DFT results

With PET-MAD-S 1.6 (machine-learned potential), we obtain for Ta2W4Nb [R-3m] a formation enthalpy of -0.1 eV atom⁻¹.
Calculations on RuNi2Al3 [P4/mmm] with r2SCAN yield a formation enthalpy of -0.7 eV atom⁻¹.
Calculations on Ba3Sn3Bi4 [I-43d] with r2SCAN yield a formation enthalpy of -0.6 eV atom⁻¹.
With r2SCAN+rVV10, we obtain for Ti2PN [P63/mmc] a formation enthalpy of -1.6 eV atom⁻¹.
Calculations on VWBC [Pmm2] (2/2 SL) with r2SCAN yield a formation enthalpy of -0.2 eV atom⁻¹.
Calculations on TiTa3N6 [Cmcm] with r2SCAN yield a formation enthalpy of -1.2 eV atom⁻¹.
Calculations on Pt4CuAl3 [P4/mmm] with HSE06 (remark: doubtful: it includes the strain energy of another functional's geometry) yield a formation enthalpy of -1.0 eV atom⁻¹.
With HSE06, we obtain for BaTcO3 [Pm-3m] a formation enthalpy of -2.3 eV atom⁻¹.
With TM, we obtain for Al3SbAs2 [P-3m1] (P3m1-ordered, unlike-pair fraction 17%) a formation enthalpy of -0.1 eV atom⁻¹.
Calculations on AgGaTeSe [I212121] with r2SCAN+rVV10 yield a formation enthalpy of -0.4 eV atom⁻¹.
Calculations on NaGaS2 [I-42d] with r2SCANh yield a formation enthalpy of -1.2 eV atom⁻¹.
With HSE06, we obtain for PbTi(BO3)2 [R-3] a formation enthalpy of -2.5 eV atom⁻¹.
With r2SCAN, we obtain for Zr5CSb3 [P63/mcm] (no spin) a formation enthalpy of -0.9 eV atom⁻¹.
With r2SCAN+U, we obtain for LiMnCrTi3(PO4)6 [R3] a formation enthalpy of -2.7 eV atom⁻¹.
Calculations on IrTe6Br3 [R-3c] with r2SCAN+rVV10 yield a formation enthalpy of -0.3 eV atom⁻¹.
With r2SCAN+rVV10, we obtain for K2CeBr4Cl2 [C2/m] a formation enthalpy of -2.0 eV atom⁻¹.
Calculations on Sr4Au4BiSb3 [P-43m] with MACE-MPA-0 (machine-learned potential) yield a formation enthalpy of -0.7 eV atom⁻¹.
With r2SCAN, we obtain for CuCoBr2I2 [P1] a formation enthalpy of -0.5 eV atom⁻¹.
With r2SCAN, we obtain for NaNi4S2 [Cmmm] a formation enthalpy of -0.5 eV atom⁻¹.
Calculations on Cu5Sn [F-43m] with LDA yield a formation enthalpy of 0.1 eV atom⁻¹.
Calculations on Ca2RuH6 [Fm-3m] with r2SCAN yield a formation enthalpy of -0.7 eV atom⁻¹.
Calculations on Rb3Ag3Sb2 [R-3m] with LDA (remark: doubtful: it includes the strain energy of another functional's geometry) yield a formation enthalpy of -0.3 eV atom⁻¹.
Calculations on Hf2Mo3Si4 [P21/c] with HSE06 (remark: doubtful: it includes the strain energy of another functional's geometry) yield a formation enthalpy of -0.7 eV atom⁻¹.
Calculations on Na16Hg3Te8 [P4/mmm] with r2SCAN+rVV10 yield a formation enthalpy of -1.0 eV atom⁻¹.
With r2SCAN, we obtain for RuSbTe [P21] a formation enthalpy of -0.4 eV atom⁻¹.
Calculations on Ti4TaWAl6 [C2/m] with TM yield a formation enthalpy of -0.3 eV atom⁻¹.
Calculations on C20H12FIO2S [P-1] with r2SCAN+rVV10 yield a formation enthalpy of -0.1 eV atom⁻¹.
With r2SCAN, we obtain for Sr3BN3 [P4/mmm] a formation enthalpy of -1.1 eV atom⁻¹.
Calculations on Li4B3C5 [Pmm2] with PBEsol yield a formation enthalpy of -0.3 eV atom⁻¹.
Calculations on ScZn2Si [P4/mmm] with OFR2 yield a formation enthalpy of -0.4 eV atom⁻¹.
Calculations on NbFePt6 [P4/mmm] with r2SCAN yield a formation enthalpy of -0.5 eV atom⁻¹.
With r2SCAN, we obtain for CsRhS2 [R-3m] a formation enthalpy of -0.9 eV atom⁻¹.